First-principles data

With DFT-r2SCAN, we obtain for HfAgAu in No. 123 a total spin magnetic moment with spin-orbit coupling of 0.06 μB per formula unit. Calculations on Y11Mg9Pt4 in Cmmm with DFT-r2SCAN yield a total spin magnetic moment with spin-orbit coupling of 0.87 μB per formula unit. Calculations on La2Ni9Sb in Cmmm with DFT-r2SCAN yield a total spin magnetic moment with spin-orbit coupling of 1.13 μB per formula unit. Calculations on Ca3La2Sb3O14 in No. 12 with DFT-r2SCAN yield a total spin magnetic moment with spin-orbit coupling of 0.99 μB per formula unit. With r2SCAN+rVV10, we obtain for AgMnTe3 in No. 15 a total spin magnetic moment with spin-orbit coupling of 3.85 μB per formula unit. Calculations on La5Sn3I in No. 193 with DFT-r2SCAN yield a total spin magnetic moment with spin-orbit coupling of 1.98 μB per formula unit. Calculations on K2CdNpO6 in No. 225 with DFT-r2SCAN yield a total spin magnetic moment with spin-orbit coupling of 0.35 μB per formula unit. With r2SCAN+rVV10, we obtain for Sr11Sb10 in I4/mmm a total spin magnetic moment with spin-orbit coupling of 0.82 μB per formula unit. Calculations on La4Pt6O19 in No. 197 with DFT-r2SCAN yield a total spin magnetic moment with spin-orbit coupling of 1.79 μB per formula unit. Calculations on Tl2U3TaO12 in No. 2 with r2SCAN+U yield a total spin magnetic moment with spin-orbit coupling of 0.93 μB per formula unit. With DFT-r2SCAN, we obtain for La4RhSn2 in No. 11 a total spin magnetic moment with spin-orbit coupling of 0.36 μB per formula unit. Calculations on V6WAl in No. 38 with DFT-r2SCAN yield a total spin magnetic moment with spin-orbit coupling of 0.87 μB per formula unit.